Ti8NiAu3 [P4/mmm, #123] | r2SCAN | states at the Fermi level: 0.49 per eV per atom
HfNiPdZn [I-4m2, #119] | r2SCAN | states at the Fermi level: 0.34 per eV per atom
Ti6CoRh5 [Cmmm] | r2SCAN | states at the Fermi level: 1.04 per eV per atom
MnSn3Te4 [Cmmm, #65] | r²SCAN+rVV10 | states at the Fermi level: 0.005 per eV per atom